When ZrSiSe (P4/nmm) is calculated with r²SCAN + spin-orbit coupling (remark: The undoped crystal's own electrons and holes change the coefficient by 10 μV/K or more up to 10²⁰ per cm³ at 300 K, up to 10²⁰ at 600 K and up to 10²¹ at 900 K, and the second set's often at heavier doping and lower temperature too. Those values hang on the overlap, and on giving electrons and holes the same relaxation time. r2SCAN can close a real gap. HSE06 gives these bands no gap), the undoped Seebeck coefficient with scattering by density of states (900 K) is 23 μV/K.

When SnNb3S6 (P6_322) is calculated with r²SCAN + spin-orbit coupling (remark: The undoped crystal's own electrons and holes change the coefficient by 10 μV/K or more up to 10²¹ per cm³ at 300 K, up to 10²¹ at 600 K and up to 10²¹ at 900 K, and the second set's often at heavier doping and lower temperature too. Those values hang on the overlap, and on giving electrons and holes the same relaxation time. r2SCAN can close a real gap. HSE06 gives these bands no gap), the undoped Seebeck coefficient with scattering by density of states (300 K) is 3 μV/K, the undoped Seebeck coefficient with scattering by density of states (600 K) is 3 μV/K and the undoped Seebeck coefficient with scattering by density of states (900 K) is -3 μV/K.